Calculations on CaPb3I8 in P-3m1 with PET-MAD-S 1.6+D3(BJ) (machine-learned potential) yield a unit cell volume (12 atoms) of 503.3 Å³.

With DFT (LDA), we obtain for TiIr2In in I4/mmm a unit cell volume of 121.6 Å³, a number of formula units Z of 2 and a volume per atom of 15.20 Å³.

Calculations on Fe3GaAs in P-6m2 with DFT (PBE) yield a unit cell volume (Z = 1) of 69.05 Å³ and a volume per atom of 13.81 Å³.

Calculations on As3AlN4 in R3m with HISS (remark: doubtful: it relaxed to a cell whose proportions differ from the given one's by over 8%) yield a unit cell volume (hexagonal axes) of 408.7 Å³ and a number of formula units Z of 3.

Calculations on CaTiP2O6 in P312 with r2SCAN+U yield a unit cell volume (Z = 1) of 131.7 Å³ and a volume per atom of 13.17 Å³.

With SevenNet-0 (machine-learned potential), we obtain for cubic spinel zinc indate a unit cell volume of 742.1 Å³ and a number of formula units Z of 8.

Calculations on Mg2HfN2 in P-3m1 with r2SCAN+rVV10 yield a unit cell volume of 66.65 Å³ and a number of atoms in the cell of 5.

With r2SCAN+U, we obtain for MgMnTi2O6 in R3 a unit cell volume (hexagonal axes, 30 atoms) of 317.4 Å³.